Calculated properties

* MgCdZn2O4 in P3m1: DFT (LDA) unit cell volume 99.48 Å³, number of formula units Z 1, volume per atom 12.44 Å³
* Gd2Re3Ru in P63/mmc: DFT-r2SCAN conventional cell volume (12 atoms) 222.7 Å³
* TiVGe in Pmmn: DFT-r2SCAN conventional cell volume (6 atoms) 89.73 Å³
* Ba5Ag2AuO in Cmc21: DFT-r2SCAN conventional cell volume 1358 Å³, number of formula units Z 4
* CNb2 in P-3m1: PET-MAD-S 1.6 (machine-learned potential) unit-cell volume (3 atoms) 42.54 Å³
* Mn3Co3AsP2 in P-62m: DFT-PBE cell volume V 106.9 Å³, number of formula units Z 1, volume per atom 11.88 Å³
* ScCrS3 in P6322: HSE06+D3 conventional cell volume 184.4 Å³, number of atoms in the cell 10
* Cu3S2 in R32: DFT-PBEsol unit-cell volume (hexagonal axes) 218.7 Å³, number of formula units Z 3, volume per atom 14.58 Å³
* GeWO5 in Pmm2: CHGNet 0.3.0 (machine-learned potential) unit cell volume 184.5 Å³, number of formula units Z 2
* Hg2Zn2Se3Te in P-4m2: DFT-PBEsol unit cell volume 213.6 Å³, number of atoms in the cell 8, volume per atom 26.70 Å³
* Rb6HgS4 in P6_3mc: r²SCAN+rVV10 unit cell volume 729.7 Å³, number of atoms in the cell 22
* GaMoO2 in P2/m: DFT-r2SCAN cell volume V 195.2 Å³, number of atoms in the cell 16
* MgPt2Si2 in C2/m: DFT-r2SCAN unit cell volume 164.8 Å³, number of formula units Z 2
* Cu3PTe4 in I-42m: SOGGA unit cell volume (Z = 2) 394.6 Å³
* B3 ZnO: r²SCAN+D3(BJ) unit cell volume (8 atoms) 93.16 Å³
* ZnZr4In5 in P4/mmm: DFT-PBEsol unit cell volume (10 atoms) 208.8 Å³